r²SCAN predicts that rhombohedral Th2Fe7 (No. 166) has a total spin moment per formula unit of 15.58 μB.

PBEsol gives Co1 Ru1 V2 (No. 123) (remark: another spin order may be lower) a total magnetic moment of 2.40 μB per formula unit.

HSE06 predicts that tenorite (CuO) has a magnetic moment per formula unit of 0.00 μB.

HSE06 predicts that Ag2Ta4O11 (R-3c) has a magnetic moment of 0.00 μB per formula unit.

PBEsol predicts that La2 Ni1 O6 Ti1 (No. 123) has a net moment per formula unit of 0.08 μB.

r²SCAN predicts that B1 K1 Mn1 O3 (No. 194) has a total magnetic moment of 0.00 μB per formula unit.

HSE06 predicts that chalcopyrite MgSiN2 has a net moment per formula unit of 0.00 μB.

HSE06 gives Hf2 O3 Ti1 (No. 189) a total spin moment per formula unit of 0.00 μB.